Computed values

1. monoclinic intermetallic MgPt$_{2}$Zn$_{2}$ in C2/m: r²SCAN mean Bader charge (Mg) 1.63 e, mean Bader charge (Pt) -1.17 e, mean Bader charge (Zn) 0.36 e
2. tetragonal MnRu$_{5}$Si$_{4}$ (manganese ruthenium silicide) in P4/mmm: r²SCAN mean Bader charge (Mn) 0.72 e, mean Bader charge (Ru) -0.80 e, mean Bader charge (Si) 0.82 e